Simulation summary

r²SCAN run on K2PaTe3O12 [R-3m] finished: N_6d(EF) of Pa in states/(eV·Pa atom) = 0.045, N_5f(EF) of Pa in states/(eV·Pa atom) = 0.20, N_5s(EF) of Te in states/(eV·Te atom) = 0.15, N_5p(EF) of Te in states/(eV·Te atom) = 0.016, N_2p(EF) of O in states/(eV·O atom) = 0.046
r2SCAN+rVV10 run on Ba2Bi2O2Se3 [C2/m], (20-1) facet, top layer Se, then Bi finished: computed surface bandgap Eg = 1.62 eV
r²SCAN run on Dy2Al [Pnma] (remark: metallic, and in good metals electrons carry most of the heat) finished: B/G = 1.83, P-wave velocity VP = 3.66 km s⁻¹, transverse speed of sound = 2.05 km s⁻¹, mean sound speed = 2.29 km s⁻¹, Debye characteristic temperature = 229 K, minimal lattice thermal conductivity (k_min) = 0.49 W/mK
r2SCAN with spin–orbit coupling run on Fe4Pt [I4/m] finished: MAE density = -5.69 MJ/m³, magnetocrystalline energy = -0.56 meV per magnetic atom, spin magnetization = 2.19 T
r²SCAN run on Y5Ir4Cu [P4/mmm] finished: interband ε2 averaged over 800–2500 nm = 47
r2SCAN with spin–orbit coupling run on ZrSnTe4 [Cmc21], holes (remark: The undoped crystal's own electrons and holes change the coefficient by 10 μV/K or more up to 10¹⁹ per cm³ at 600 K and up to 10²⁰ at 900 K, and the second set's often at heavier doping and lower temperature too. Those values hang on the gap, and on giving electrons and holes the same relaxation time. r2SCAN usually makes a gap too narrow. HSE06 gives these bands a gap of 0.50 eV) finished: largest ratio of power factor to scattering time at room temperature = 2.7 ×10¹⁰ W/(m K² s), largest ratio of power factor to scattering time at 600 K = 7.1 ×10¹⁰ W/(m K² s), largest ratio of power factor to scattering time at 900 K = 13 ×10¹⁰ W/(m K² s)
r2SCAN+U+rVV10 run on NiCo5O12 [P-1], at 300 K finished: frequency at 50% cumulative lattice thermal conductivity = 147 cm-1, frequency at 90% cumulative lattice thermal conductivity = 313 cm-1
r²SCAN run on LaPdScS3 [P21/m] finished: N_5d(EF) of La in states/(eV·La atom) = 0.10, N_4f(EF) of La in states/(eV·La atom) = 0.023, N_4d(EF) of Pd in states/(eV·Pd atom) = 0.18, N_3d(EF) of Sc in states/(eV·Sc atom) = 0.10, N_3p(EF) of S in states/(eV·S atom) = 0.047
r²SCAN run on Hg2Zn2O2(SO4)2·H2O [Pbcm] finished: electron effective mass along b = 0.43 m_0, conduction-band effective mass along a = 0.44 m_0, c-axis electron effective mass = 0.84 m_0
r²SCAN run on SrYGaS4 [P21/m] finished: density = 3.74 g/cm3
r2SCAN+U run on K2NiMo2O8 [Cmce] finished: incompressibility = 42 GPa
r2SCAN with spin–orbit coupling run on Sn2Ta2O7 [Fd-3m], electrons finished: thermopower at 900 K for a doping level of 1e+18 cm⁻³ = -800 uV/K, thermopower at 900 K for a doping level of 1e+19 cm⁻³ = -606 uV/K, thermopower at 900 K for a doping level of 1e+20 cm⁻³ = -408 uV/K, thermopower at 900 K for a doping level of 1e+21 cm⁻³ = -213 uV/K
r²SCAN run on ordered CuGaSe0.5S1.5 [C2] finished: avg. on-site spring constant k of Cu = 65 N/m, avg. on-site spring constant k of Ga = 169 N/m, avg. on-site spring constant k of Se = 158 N/m, avg. on-site spring constant k of S = 163 N/m
HSEsol run on Ga2GeTe [I-42d] finished: computed smallest valence-to-conduction band separation at the same k-point = 1.10 eV, density = 5.44 g/cm3, ΔE vs. competing phases = -15 meV/atom
r²SCAN run on weberite-type La3TaO7 [Cmcm] finished: energy above hull (E_hull) = 0.0 meV/atom, cohesion energy = 7.25 eV atom⁻¹, density = 7.14 g/cm3, E_form (SOC) = -3.646 eV atom⁻¹
r2SCAN+U run on YCo3O6 [C2/m] finished: Y root mean square displacement (1D RMSD) at 0 K = 0.036 Å, Co root mean square displacement (1D RMSD) at 0 K = 0.032 Å, O root mean square displacement (1D RMSD) at 0 K = 0.048 Å
r2SCAN+U run on double perovskite Ca2CoTeO6 finished: Ca root mean square displacement (1D RMSD) at 298 K = 0.081 Å, Co root mean square displacement (1D RMSD) at 298 K = 0.070 Å, Te root mean square displacement (1D RMSD) at 298 K = 0.054 Å, O root mean square displacement (1D RMSD) at 298 K = 0.083 Å
GGA-PBEsol run on K2SnNbO6 [Fm-3m] (remark: doubtful) finished: electrical resistivity at 300 K = 32.3 μΩ·cm
GW (G0W0 from r2SCAN) run on Sr2HfO4 [P42/ncm] finished: computed band gap Eg = 6.20 eV
TM run on YMnCoGe2 [F222] finished: DOS within ~0.4 eV of EF = 0.647 states/eV per atom, spin polarisation near the Fermi level = 12.62 %, largest local magnetic moment (spin contribution) = 3.040 μ_B
r²SCAN run on Mg3Y3IrCuZn [P3] finished: a-axis length = 7.580 Å, c-axis lattice parameter = 3.910 Å
r²SCAN run on MgPtCuAl [F-43m] finished: unscreened Drude plasma frequency ħω_p = 8.07 eV, lowest plasmon energy ħω_pl = 16.34 eV, plasmonic quality factor −ε1/ε2 at 633 nm = 1.8, solar absorptance at zero transmittance = 25 %, light transmittance τv of a 10 nm layer = 52 %, interband ε2 averaged over 800–2500 nm = 20
r2SCAN+rVV10 run on AgBiMgCl6 [P-31c] finished: first-neighbor distance r(Mg–Cl) = 2.51 Å, first-neighbor distance r(Bi–Cl) = 2.72 Å, first-neighbor distance r(Ag–Cl) = 2.75 Å
the study of doping limits (r2SCAN, against HSE06's band edges) run on Ba2PCl [R-3m] finished: p-type pinning level E_pin − E_VBM = 0.78 eV, depth of the n-type pinning level below the bottom of the conduction band = -0.692 eV